When InGaSe2 (Cm) is calculated with r²SCAN+rVV10, the volume of the conventional unit cell is 203.0 Å³ and the number of formula units Z is 2.
When BiNbSiO6 (P312, #149) is calculated with r²SCAN, the volume of the conventional unit cell (Z = 1) is 109.0 Å³.
When Rb2HgPo (Fm-3m) is calculated with r²SCAN+rVV10, the volume of the conventional unit cell (16 atoms) is 643.4 Å³.
When NaLiWO4 (Cmcm) is calculated with r²SCAN, the volume of the conventional unit cell (Z = 4) is 377.2 Å³.